DFT results

| Crystal | Symmetry | Case | Method | Remark | Result |
|---|---|---|---|---|---|
| α-MgSO4 | - | Al_Mg, in the growth that favours it most | r2SCAN with HSE06 band edges | further charges may be stable | defect formation energy ΔHD,q (q = +1, EF = EV) -2.10 eV; defect formation energy ΔHD,q (q = 0, EF = EV) 2.71 eV; defect formation energy ΔHD,q (q = -1, EF = EV) 11.48 eV |
| CdZnTe2 | Cm | V_Te, site 2a at 0.31 0 0.32, in the growth that favours it most | r2SCAN+rVV10 with HSE06 band edges | further charges may be stable | defect formation energy ΔHD,q (q = +2, EF = EV) 0.52 eV; defect formation energy ΔHD,q (q = +1, EF = EV) 1.63 eV; defect formation energy ΔHD,q (q = 0, EF = EV) 1.96 eV |
| MgCd4Te5 | R3m | N_Te, site 3a at 0 0 0.35, in the growth that favours it most | r2SCAN+rVV10 with HSE06 band edges | - | defect formation energy ΔHD,q (q = +1, EF = EV) 3.23 eV; defect formation energy ΔHD,q (q = 0, EF = EV) 2.68 eV; defect formation energy ΔHD,q (q = -1, EF = EV) 2.77 eV |
| Al4SnSe7 | Pc | Al_i, in the growth that favours it most | r2SCAN+rVV10 with HSE06 band edges | further charges may be stable | defect formation energy ΔHD,q (q = +3, EF = EV) -1.75 eV; defect formation energy ΔHD,q (q = +2, EF = EV) -0.97 eV; defect formation energy ΔHD,q (q = +1, EF = EV) 0.07 eV; defect formation energy ΔHD,q (q = 0, EF = EV) 2.76 eV; defect formation energy ΔHD,q (q = -1, EF = EV) 5.08 eV |
| Mg8B5N10I | Imma | Be on B's site, site 8h at 0 0.11 0.1, in the growth that favours it most | r2SCAN with HSE06 band edges | further charges may be stable | defect formation energy ΔHD,q (q = 0, EF = EV) 2.62 eV; defect formation energy ΔHD,q (q = -1, EF = EV) 4.11 eV |
| Bi3TaO7 | P-1 | Ti_Ta, site 1a at 0 0 0, in the growth that favours it most | r2SCAN with HSE06 band edges | - | defect formation energy ΔHD,q (q = -1, EF = EV) 1.80 eV; defect formation energy ΔHD,q (q = -2, EF = EV) 5.05 eV |
| CaP2O6 | Cc | Mg on Ca's site, site 4a at -0.0 0.43 0.51, in the growth that favours it most | r2SCAN with HSE06 band edges | - | defect formation energy ΔHD,q (q = 0, EF = EV) 0.81 eV; defect formation energy ΔHD,q (q = -2, EF = EV) 13.16 eV |
| K2ZrGe2O7 | C2/c | Zr_K, in the growth that favours it most | r2SCAN with HSE06 band edges | - | defect formation energy ΔHD,q (q = -3, EF = EV) 18.12 eV |
| C8H4F3N | P21/c | V_C, site 4e at 0.28 0.59 0.04, in equilibrium with the phases into which the crystal would decompose | r2SCAN+rVV10 with HSE06 band edges | further charges may be stable | defect formation energy ΔHD,q (q = 0, EF = EV) 0.72 eV |
| Y2ScInS6 | R3 | In_Sc, in the growth that favours it most | r2SCAN with HSE06 band edges | further charges may be stable | defect formation energy ΔHD,q (q = 0, EF = EV) 0.04 eV |
| rutile SnO2 | P42/mnm | Zn on Sn's site, in the growth that favours it most | r2SCAN with HSE06 band edges | - | defect formation energy ΔHD,q (q = +1, EF = EV) 3.72 eV; defect formation energy ΔHD,q (q = -1, EF = EV) 5.13 eV; defect formation energy ΔHD,q (q = -2, EF = EV) 6.77 eV |
| MnP4 | Cc | O_P, site 4a at 0.2 0.25 0.44, in the growth that favours it most | r2SCAN with HSE06 band edges | - | defect formation energy ΔHD,q (q = -1, EF = EV) 4.04 eV |